DFT results

| formula | space group | system | method | valence-band conductivity effective mass based on HSE06 bands [m0] |
|---|---|---|---|---|
| ordered Ge₀.₅Si₀.₅ | P-6m2, #187 | carriers: holes | a thermal average over PBEsol's bands (fitted to HSE06's, with spin-orbit coupling) | 0.333 |